Computed values

| compound | space group | functional | remark | K/G | P-wave velocity VP [km/s] | speed of sound (transverse waves) [km/s] | average sound velocity [km/s] | T_Debye [K] | lower limit of lattice thermal conductivity [W/m·K] |
|---|---|---|---|---|---|---|---|---|---|
| orthorhombic FePt2 | Cmcm | r2SCAN | metallic, and in good metals electrons carry most of the heat | 2.69 | 4.48 | 2.23 | 2.51 | 306 | 0.84 |
| triclinic CuMg2(AsO4)2 | P-1 | r2SCAN | - | 1.88 | 5.74 | 3.20 | 3.57 | 464 | 1.3 |